C15 NbCo₂ [Fd3̄m]
functional: r²SCAN
unit-cell volume: 296.8 Å³
number of atoms in the cell: 24

Pb7S2Se5 [C2/m]
functional: PET-MAD-S 1.6 (machine-learned potential)
unit-cell volume (28 atoms): 805.0 Å³